Computed values

At the vdW-DF-C09 level, tungsten dioxide in P2_1/c, monoclinic shows a cell volume V (12 atoms) of 119.4 Å³.
According to r2SCAN meta-GGA, B9C7N8 in R3m has a cell volume V (hexagonal axes) of 679.0 Å³, a number of atoms in the cell of 72 and a volume per atom of 9.430 Å³.